Simulation summary

Crystal	Space group	System	Theory	Remark	Result
CaSi(BO3)2	#148	point defect O(i)	hybrid DFT (HSE06)	-	transition level ε(0/+2) measured from the VBM 0.54 eV; transition level ε(0/+2) measured down from the CBM 7.31 eV; acceptor ionization energy (-1/0) 3.54 eV; transition level ε(-1/0) measured down from the CBM 4.31 eV; transition level ε(-2/-1) measured from the VBM 3.86 eV; transition level ε(-2/-1) measured down from the CBM 3.99 eV
magnesium tantalate	#60	point defect W(Ta)	DD-RSH-CAM	-	transition level ε(0/+1) measured from the VBM 4.28 eV; donor ionization energy (0/+1) 2.85 eV; acceptor ionization energy (-1/0) 5.85 eV; transition level ε(-1/0) measured down from the CBM 1.29 eV; transition level ε(-2/-1) measured from the VBM 6.05 eV; transition level ε(-2/-1) measured down from the CBM 1.09 eV
Mg2ZnSe2S	#36	point defect Li(Zn)	r2SCAN with HSE06 band edges	further charges may be stable	acceptor ionization energy (-1/0) 0.86 eV; transition level ε(-1/0) measured down from the CBM 2.67 eV
dysprosium niobate	#88	point defect F(O)	r2SCAN with HSE06 band edges	4f levels left out	transition level ε(0/+1) measured from the VBM 4.12 eV; donor ionization energy (0/+1) 1.34 eV